Calculated properties

According to PBEsol, with HSE06's band energies, SnSi (F-43m) (carriers: both) has a full-matrix-element hole mobility along the axis where it is largest of 1700 cm²/(V s), a hole mobility weighted by the density-of-states effective mass to the power 3/2 of 510 cm²/(V s), a τ_m (holes) of 290 fs, a thermopower magnitude at a hole density of 10¹⁸ cm⁻³ from the same model of 330 uV/K, an acoustic-phonon contribution to the hole resistivity, to the nearest 5% of 50 % and a hole DOS effective mass from the HSE06 band structure of 0.45 m_e.